r²SCAN predicts that Co12 Mo1 Ta1 Ti2 (#42) (remark: doubtful) has a DOS within ~0.4 eV of E$_F$ of 0.811 states/eV per atom, a DOS spin polarization near E$_F$ of -45.58 %, a highest spin magnetic moment among all atomic sites of 1.554 Bohr magnetons and a formation energy referenced to the Pmm2 phases of TiMoCo$_6$ and TiTaCo$_6$ of -1.077 meV/atom. HSE06 gives Cu2 P3 Zr2 (#2) a DOS within ~0.4 eV of E$_F$ of 0.286 states/eV per atom. optB88-vdW gives V2B (I4/mcm) a DOS within ~0.4 eV of E$_F$ of 0.623 states/eV per atom. r²SCAN gives Ru1 Se1 Te1 Ti6 (#190) a DOS within ~0.4 eV of E$_F$ of 0.865 states/eV per atom and a configurational energy (P$\bar{6}$ ordering taken as zero) of 18.65 meV/atom. HSE06 gives a carbon-for-nitrogen substitution in Au1 N1 Sr6 (#12) (1/4 substitution) a DOS within ~0.4 eV of E$_F$ of 0.636 states/eV per atom. optB88-vdW gives Hf2ZrC (C2/m) a DOS within ~0.4 eV of E$_F$ of 0.850 states/eV per atom. MS0 gives MgScTi4Co6 (I4/mmm) a DOS within ~0.4 eV of E$_F$ of 0.394 states/eV per atom, a DOS spin polarization near E$_F$ of 52.76 % and a highest spin magnetic moment among all atomic sites of 1.183 Bohr magnetons. HSE06 gives a neutral La interstitial in LaRuNAs (P4/nmm) (32-atom cell) a DOS within ~0.4 eV of E$_F$ of 0.178 states/eV per atom. PBEsol gives As1 Bi6 P1 Sc8 (#71) (-1% equibiaxial strain in (100)) a DOS within ~0.4 eV of E$_F$ of 0.277 states/eV per atom, a strain energy per atom of 2.067 meV/atom and a direction-averaged in-plane stress σ$_{ip}$ (positive for tension) of -1.356 GPa. MS-PBEl predicts that Al1 Mn2 Pd3 (#99) ((001)-layered antiferromagnetic order) has a DOS within ~0.4 eV of E$_F$ of 0.426 states/eV per atom, a DOS spin polarization near E$_F$ of 4.61 % and a highest spin magnetic moment among all atomic sites of 3.994 Bohr magnetons. BEEF-vdW gives a gallium-for-aluminum substitution (site 5 of 5) in Al5 Co1 Ni3 Pt1 (#99) (1/20 substitution) a DOS within ~0.4 eV of E$_F$ of 0.462 states/eV per atom. PBEsol gives Sb2 Ti1 Zr1 (#4) a DOS within ~0.4 eV of E$_F$ of 0.554 states/eV per atom. PBEsol predicts that Al1 La3 N1 (#166) has a DOS within ~0.4 eV of E$_F$ of 0.591 states/eV per atom. PBEsol gives Ag2 Cd1 Zn1 (#12) a DOS within ~0.4 eV of E$_F$ of 0.249 states/eV per atom and a highest Γ-point phonon frequency of the simulation cell of 181.0 1/cm. r²SCAN+rVV10 predicts that a platinum-for-manganese substitution in CsCl-type NiMn (1/16 substitution) has a DOS within ~0.4 eV of E$_F$ of 0.464 states/eV per atom, a DOS spin polarization near E$_F$ of -31.63 %, a total spin magnetic moment of the cell of 71.31 Bohr magnetons and a highest spin magnetic moment among all atomic sites of 3.829 Bohr magnetons. HSE06 gives Ta1 V4 Zr1 (#51) a DOS within ~0.4 eV of E$_F$ of 1.187 states/eV per atom. HISS predicts that a neutral niobium monovacancy (next to 4 As and 2 P) in As3 Nb5 P5 Ta3 (#8) (32-atom supercell) has a DOS within ~0.4 eV of E$_F$ of 0.282 states/eV per atom. PBEsol predicts that Hf5 Sn4 (#193) has a DOS within ~0.4 eV of E$_F$ of 0.522 states/eV per atom. AM05 gives C1 Ge10 Sn5 (#156) a DOS within ~0.4 eV of E$_F$ of 0.161 states/eV per atom. AM05 predicts that As1 Ga2 Sb1 (#187) (in the Al$_2$SbAs lattice) has a DOS within ~0.4 eV of E$_F$ of 0.406 states/eV per atom. HSE06 predicts that a neutral S vacancy (site 3 of 5) in Ti2Mo2S5Te3 (P3m1) (36-atom cell) has a DOS within ~0.4 eV of E$_F$ of 0.177 states/eV per atom. HSE06 gives Ge4 Hf1 Ta2 V4 Zr1 (#107) a DOS within ~0.4 eV of E$_F$ of 0.330 states/eV per atom. LDA gives TaIr2 (P2/m) a DOS within ~0.4 eV of E$_F$ of 0.508 states/eV per atom. r²SCAN gives a phosphorus-for-sulfur substitution (site 1 of 8) in Hf2 Nb1 S8 Zr1 (#156) (1/24 substitution) a DOS within ~0.4 eV of E$_F$ of 0.281 states/eV per atom.